{"compound": "Y5FeAg4", "space_group": "P4/mmm", "method": "PBEsol+DMFT", "electronic heat capacity coefficient γ [mJ/(mol K²)]": 31.03}